Calculated properties

PdInGa (Pnma) / r2SCAN / single-crystal elastic constant C44 63.1 GPa / single-crystal elastic constant C55 22.5 GPa / single-crystal elastic constant C66 27.8 GPa
Sr2InRuO6 (C2/m) / r2SCAN / average Bader charge of Sr 1.63 e / average Bader charge of In 1.99 e / average Bader charge of Ru 2.14 e / average Bader charge of O -1.23 e
Al(SO4)F (C2/c) / r2SCAN / volume per atom 10.9 Å3/atom
CdAlSbS (R3m), F(S) defect / r²SCAN+rVV10 with HSE06 band edges / charge-state transition level (+1/-1) referenced to the VBM 0.76 eV / charge-state transition level (+1/-1) under the CBM 0.28 eV
Zr4N (Pm-3m) / r2SCAN / 400–700 nm absorption cross section per volume of a sphere in water in the small-particle limit 14 μm²/μm³ / 700–1350 nm absorption cross section per volume of a sphere in water in the small-particle limit 5.2 μm²/μm³
AgGa6Al5 (C2/m) / r2SCAN / nearest-neighbour bond length d(Ga–Al) 2.68 Å / nearest-neighbour bond length d(Ag–Ga) 2.73 Å
BaZrSi2O7 (P21/c) / r2SCAN / EFG V_zz (Ba) 9.34 ×10²¹ V/m² / EFG asymmetry parameter η at the Ba site 0.88 / modulus of the barium nuclear quadrupole coupling e²Qq/h 53.3 MHz / frequency of the uppermost Ba NQR line 29.9 MHz / EFG V_zz (Zr) -4.30 ×10²¹ V/m² / EFG asymmetry parameter η at the Zr site 0.22
Mg(NO3)2·2H2O (P21/c), mobile electrons / r²SCAN + spin-orbit coupling / absolute Seebeck coefficient S(T = 300 K) at doping level N = 1e+18 cm⁻³ -692 μV/K / absolute Seebeck coefficient S(T = 300 K) at doping level N = 1e+19 cm⁻³ -494 μV/K / absolute Seebeck coefficient S(T = 300 K) at doping level N = 1e+20 cm⁻³ -298 μV/K / absolute Seebeck coefficient S(T = 300 K) at doping level N = 1e+21 cm⁻³ -121 μV/K
Sc6Pd5Zn (Cmmm) / r2SCAN / perceptual lightness L* 71 / a* 6 / b* value 25 / CIELAB chroma C* 26
Mg2CdZn2O5 (R3m) / HSE06 / calculated minimum direct band gap 2.409 eV / hole effective mass (harmonic mean over directions) 1.353 m_e
Y2Cu2In (Cmmm) / r2SCAN / K_0 75 GPa
Fe5Ir (Cmmm) / r2SCAN / width of the photon-energy range with hyperbolic dispersion 0.00 eV / average interband contribution to Im(ε) in the 800–2500 nm range 46
C15 YCo2, (111) in-plane biaxial strain of +1.6%, no out-of-plane cell relaxation / PBEsol (remark: doubtful) / energy difference ΔE with respect to the unstrained lattice 5.725 meV per atom
corundum-type In2S3, In(S) defect, growth conditions most conducive to defect formation / r²SCAN with HSE06 band edges / formation energy E_f of the defect with charge +3 for a Fermi level at the top of the valence band -2.19 eV
Mo2BGa (P63/mmc) / PET-OMat-S (machine-learned potential) / E_f -0.23 eV atom⁻¹
Cl (Cmce), at 6 gigapascals / TASK / hole effective mass (harmonic mean over directions) 0.976 m_e
Hf3IrAu2Al3 (P31m), Hf(Au)^× defect, 27-atom supercell / r2SCAN / DOS near E_F (about ±0.4 eV) 0.509 states/eV per atom
KCo2Se3 (P21/m) / r²SCANh / calculated electronic band gap 1.31 eV
BeSiAsP (Cc), at 600 K / r2SCAN / frequency below which phonons contribute 50% of κ_L in 100 nm grains 108 1/cm / frequency below which phonons contribute 90% of κ_L in 100 nm grains 203 1/cm
CaNiPb (P4/nmm) / WC / lowest ω_opt(Γ) (< 0 if imaginary) 42.85 1/cm
Ti2ONF2 (P4/mmm) / r2SCAN / magnetic moment per atom 0.00 μB/atom
C8H12Cl2O4 (P21/c) / HSE06 / calculated minimum vertical gap between the valence and conduction bands 7.02 eV / calculated band-gap energy (incl. SOC) 7.00 eV
sulvanite-type Cu3TaSe4 (P-43m) / r2SCAN / E_f -0.60 eV atom⁻¹
Tl2InCl5 (C2/c) / r²SCAN+rVV10 / ⟨V_Bader⟩(Tl) 31.3 Å3 / ⟨V_Bader⟩(In) 13.7 Å3 / ⟨V_Bader⟩(Cl) 29.6 Å3